First-principles data

PaCaRa2O6 (C2/m, #12); r2SCAN meta-GGA; volume 17 Å^3/atom